Simulation summary

Formula & Space group & Theory & Result \\
\hline
AgNpCl$_6$ & R$\bar{3}$ & r2SCAN+rVV10 shifted to the HSE06 gap & ordinary refractive index at 589 nm 2.20; refractive index along the c axis at 589 nm 2.47 \\
BaCu(TeO$_3$)$_2$ & C2/c & r2SCAN shifted to the HSE06 gap & principal refractive index at 589 nm (35° from a) 1.80; refractive index at 589 nm at 35° to the c axis 1.94; refractive index n$_b$ at 589 nm 1.95 \\
C$_8$H$_8$Br$_2$F$_2$ & P2$_1$/c & r2SCAN+rVV10 shifted to the HSE06 gap & n(589 nm, E ⊥ ab) 1.65; refractive index at 589 nm for light polarized along a 1.71; refractive index n$_b$ at 589 nm 1.72 \\
Rb$_3$SmY$_2$Se$_6$ & C2/m & r2SCAN+rVV10 shifted to the HSE06 gap & n(589 nm, E ⊥ ab) 2.30; refractive index n$_b$ at 589 nm 2.44; refractive index at 589 nm for light polarized along a 2.44 \\
Fr$_2$AuCl$_5$ & I4mm & r2SCAN+rVV10 shifted to the HSE06 gap & ordinary refractive index at 589 nm 3.86; refractive index along the c axis at 589 nm 2.76 \\
K$_2$AgYCl$_6$ & P2$_1$/c & r2SCAN+rVV10 shifted to the HSE06 gap & principal refractive index at 589 nm (23° from a) 1.74; refractive index n$_b$ at 589 nm 1.75; refractive index at 589 nm at 57° to the c axis 1.75 \\
Rb2Ag2HfTe4 & C222 & r2SCAN+rVV10 shifted to the HSE06 gap & refractive index at 589 nm for light polarized along a 2.76; refractive index n$_b$ at 589 nm 2.78; refractive index along the c axis at 589 nm 2.72 \\
RbNa2UCl6 & R3 & r2SCAN+U shifted to the HSE06 gap & ordinary refractive index at 589 nm 1.69; refractive index along the c axis at 589 nm 1.68 \\